Computed values

We ran DFT-r2SCAN on Ag$_{3}$Zn$_{7}$Al$_{2}$ (space group No. 10) and found that its Ag 4d PDOS per atom integrated over occupied states is 9.8, its barycentre of the filled part of the Ag 4d band referenced to the Fermi energy is -5.48 eV, its Zn 3d PDOS per atom integrated over occupied states is 10, its barycentre of the filled part of the Zn 3d band referenced to the Fermi energy is -7.97 eV, its Al 3p PDOS per atom integrated over occupied states is 2.9 and its barycentre of the filled part of the Al 3p band referenced to the Fermi energy is -3.71 eV.

We ran r2SCAN+rVV10 on chromium antimony triselenide (space group No. 62) (at 600 kelvin) and found that its phonon frequency below which 50% of the heat is carried for a grain size of 100 nm is 58 1/cm and its phonon frequency below which 90% of the heat is carried for a grain size of 100 nm is 129 1/cm.

We ran DFT-r2SCAN on Sr2PtZn2 (space group C2/m) and found that its reflectance at a wavelength of 450 nm is 52 %, its reflectance at a wavelength of 550 nm is 49 %, its reflectance at a wavelength of 633 nm is 51 % and its reflectance at a wavelength of 650 nm is 53 %.

We ran r2SCAN+U on CoP$_{4}$O$_{12}$ (space group No. 15) and found that its energy above the convex hull is 80 meV/atom and its density ρ is 3.00 g/cc.